DFT-HSE06 gives trigonal Ag2Au2CaBa (P-3m1, No. 164) (under an applied pressure of 4 GPa) a volume per atom of 24.5 Å3/atom. DFT-r2SCAN predicts that MgTaCo4 (F-43m) has an unscreened free-carrier plasma energy ħω_p of 3.28 eV, a ħω of the lowest plasmon of 16.07 eV, a −Re(ε)/Im(ε) at a wavelength of 633 nm of 0.18, a solar absorptance αs (opaque) of 37 %, a luminous transmittance of a 10 nm thick film of 21 % and an average imaginary part of the interband relative permittivity (800–2500 nm) of 54.